Formula; Symmetry; Method; Result
Hf2TiSnO8; P2; MACE-MPA-0 (machine-learned potential); "volume of the conventional unit cell 163.0 Å³; number of formula units Z 1; volume per atom 13.58 Å³"
SiC7; P-43m; r²SCAN; "conventional cell volume 54.80 Å³; number of formula units Z 1"
cubic Laves phase LuAl2; Fd-3m; AM05; cell volume (Z = 8) 453.1 Å³
BaAg2S2; P-3m1; PET-OMat-S+D3(BJ) (machine-learned potential); "volume of the conventional unit cell 117.1 Å³; number of formula units Z 1; volume per atom 23.42 Å³"